Crystal	Symmetry	Functional	Remark	Result
Au1 F8 Sc2	C2/m	r²SCAN+rVV10	-	cell volume V (22 atoms) 382.1 Å³; volume per atom 17.37 Å³
Cs2 F6 I1 P1	P312	r²SCANh	-	cell volume V (10 atoms) 326.5 Å³; volume per atom 32.65 Å³
Au3 Co3 Fe2	P4mm	EAM (force field)	doubtful: it relaxed to a cell whose proportions differ from the given one's by over 8%	unit cell volume 106.6 Å³; number of formula units Z 1
Ag1 Cs5 O2 Te1	P4/mmm	GGA-PBEsol	-	volume of the unit cell 340.4 Å³; number of atoms in the cell 9
Rb2TiF6 (rubidium hexafluorotitanate(IV))	P63mc	r²SCAN	-	unit cell volume 299.9 Å³; number of atoms in the cell 18
Pt1 Se4 Zr1	C2/m	HSE06+D3	-	cell volume V 584.2 Å³; number of atoms in the cell 24; volume per atom 24.34 Å³
In2Al2NSb3	Pmm2	rMS-RPBEl	-	unit cell volume 209.0 Å³; number of atoms in the cell 8; volume per atom 26.12 Å³
Cu1 Rh5 S8	F-43m	r²SCAN	-	unit cell volume (56 atoms) 949.8 Å³